Simulation summary

trigonal rubidium silver molybdenum oxide Rb₃AgMo₂O₈ (P3̄m1, No. 164) / r²SCAN with spin–orbit coupling / r2SCAN-calculated gap including spin-orbit effects 3.66 eV
cubic Hf-Ag-Au-Zn compound HfAgAuZn (F4̄3m, No. 216) / r2SCAN / absorption cross section per unit volume of a small sphere in water from 400 to 700 nm 19 μm²/μm³ / absorption cross section per unit volume of a small sphere in water from 700 to 1350 nm 4.6 μm²/μm³